DFT results

With HSE06 + SOC, we obtain for Au2SbS2 (space group C2/m) a undoped Seebeck coefficient with scattering by density of states (600 K) of -929 μV/K and a undoped Seebeck coefficient with scattering by density of states (900 K) of -699 μV/K. Calculations on CeRh₂Si (space group Cmcm, no. 63) with r2SCAN meta-GGA yield a permittivity at 633 nm (ε1) of 4.9 and a permittivity at 633 nm (ε2) of 23. Calculations on an Al atom occupying a Si lattice site in ordered Mg₀.₅Cd₀.₅SiAs₂ (space group I4̄, no. 82) (2b position, fractional coordinates 0, 0, 0.5) with r2SCAN with HSE06 band edges yield a transition level above valence band (0/-1) of 0.03 eV and a transition level below conduction band (0/-1) of 1.85 eV. With r2SCAN meta-GGA, we obtain for Ca₄GaP (space group P4/mmm, no. 123) an elastic constant (C11) of 65.0 GPa, an elastic constant (C12) of 34.3 GPa, an elastic constant (C13) of 12.2 GPa, an elastic constant (C33) of 81.4 GPa, an elastic constant (C44) of 16.9 GPa and an elastic constant (C66) of 37.9 GPa. With r2SCAN meta-GGA, we obtain for CaTi₂Ir₂ (space group I4/mmm, no. 139) a field gradient Vzz (Ca) of 1.63 ×10²¹ V/m², a field gradient's asymmetry (Ca) of 0.00, a quadrupole coupling size (Ca) of 1.60 MHz, a highest NQR line (Ca) of 0.344 MHz, a field gradient Vzz (Ti) of 3.50 ×10²¹ V/m² and a field gradient's asymmetry (Ti) of 0.00. Calculations on NiRu₄Ir (space group Amm2, no. 38) with r2SCAN meta-GGA yield a nearest neighbours (Ru–Ru) of 2.57 Å, a nearest neighbours (Ni–Ru) of 2.58 Å and a nearest neighbours (Ru–Ir) of 2.63 Å. With r2SCAN meta-GGA, we obtain for Ba₂AgZn₃Ga₄ (space group P4̄m2, no. 115) a width of hyperbolic range of 0.00 eV and a mean interband ε2 from 800 to 2500 nm of 29. With HSE06 hybrid DFT, we obtain for ordered Mg₀.₅Zn₀.₅Lu (space group P4/mmm, no. 123) a bulk modulus of 52 GPa.